DFT results

| Compound | Theory | Remark | Result |
|---|---|---|---|
| Pn-3m Cu2O(110) on F-43m InP(110) | r2SCAN+rVV10 with HSE06 band edges | - | valence band offset of Cu2O with respect to InP -0.02 eV; conduction band offset of Cu2O with respect to InP 0.55 eV |
| Fddd Ag2SeO4(011) on I-42d CuInSe2(110) | r2SCAN+rVV10 with HSE06 band edges | - | valence band offset of Ag2SeO4 with respect to CuInSe2 -1.32 eV; conduction band offset of Ag2SeO4 with respect to CuInSe2 -0.0287 eV |
| rhombohedral NaLuS2 (10-14)/tetragonal CuGaS2 (110) | r2SCAN+rVV10 with HSE06 band edges | - | valence band offset of NaLuS2 with respect to CuGaS2 -1.24 eV; conduction band offset of NaLuS2 with respect to CuGaS2 -0.178 eV |
| tetragonal AlGaAs2 (001) [zincblende (100)]/tetragonal ZnGeAs2 (100), lattice match 3 | DFT-HSE06 | not checked against measurements | valence band offset of AlGaAs2 with respect to ZnGeAs2 -0.32 eV; conduction band offset of AlGaAs2 with respect to ZnGeAs2 0.40 eV |
| P-4m2 AlInP2(100) [zincblende (110)] on Fm-3m SrSe(100) | r2SCAN+rVV10 with HSE06 band edges | - | valence band offset of AlInP2 with respect to SrSe 0.43 eV; conduction band offset of AlInP2 with respect to SrSe -0.33 eV |
| tetragonal InGaAs2 (001) [zincblende (100)]/chalcopyrite MgGeP2 (001) | r2SCAN+rVV10 with dielectric-dependent hybrid r2SCAN band edges | not checked against measurements | valence band offset of InGaAs2 with respect to MgGeP2 0.80 eV; conduction band offset of InGaAs2 with respect to MgGeP2 -0.87 eV |
| P-6m2 InSe(0001) on I-42d SiO2(001) | r2SCAN+rVV10 with HSE06 band edges | - | valence band offset of InSe with respect to SiO2 3.50 eV; conduction band offset of InSe with respect to SiO2 -3.22 eV |
| tetragonal Ga2Te5 (101)/GaSe (0001) [P63/mmc] | r2SCAN+rVV10 with HSE06 band edges | - | valence band offset of Ga2Te5 with respect to GaSe 0.01 eV; conduction band offset of Ga2Te5 with respect to GaSe -0.29 eV |
| rock-salt MgO (100)/hexagonal Al5C3N (0001) | r2SCAN+rVV10 with HSE06 band edges | - | valence band offset of MgO with respect to Al5C3N -2.54 eV; conduction band offset of MgO with respect to Al5C3N 1.85 eV |
| cubic TlBr (110)/4H SiC (11-20) | r2SCAN+rVV10 with HSE06 band edges | - | valence band offset of TlBr with respect to SiC -0.00513 eV; conduction band offset of TlBr with respect to SiC -1.30 eV |
| rhombohedral RbSmSe2 (10-14)/tetragonal ZnGeP2 (110) | r2SCAN+rVV10 with HSE06 band edges | 4f levels left out | valence band offset of RbSmSe2 with respect to ZnGeP2 -0.250 eV; conduction band offset of RbSmSe2 with respect to ZnGeP2 0.394 eV |
| trigonal HfS2 (0001)/cubic Li2Se (111) | r2SCAN+rVV10 with HSE06 band edges | - | valence band offset of HfS2 with respect to Li2Se -1.35 eV; conduction band offset of HfS2 with respect to Li2Se -3.18 eV |
| triclinic HfZrO4 (001) [baddeleyite (001)]/orthorhombic GeSe (001) | r2SCAN+rVV10 with HSE06 band edges | - | valence band offset of HfZrO4 with respect to GeSe -3.54 eV; conduction band offset of HfZrO4 with respect to GeSe 0.50 eV |
| P-3m1 CaMg2As2(10-11) on Fm-3m LiH(100) | r2SCAN+rVV10 with HSE06 band edges | - | valence band offset of CaMg2As2 with respect to LiH 1.65 eV; conduction band offset of CaMg2As2 with respect to LiH -0.472 eV |
| P-4m2 HgCdTe2(100) [zincblende (110)] on P42/nmc HfO2(101) | r2SCAN+rVV10 with HSE06 band edges | - | valence band offset of HgCdTe2 with respect to HfO2 3.15 eV; conduction band offset of HgCdTe2 with respect to HfO2 -2.73 eV |
| trigonal MgO2H2 (0001)/hexagonal WS2 (0001) | r2SCAN+rVV10 with HSE06 band edges | - | valence band offset of MgO2H2 with respect to WS2 -0.507 eV; conduction band offset of MgO2H2 with respect to WS2 4.53 eV |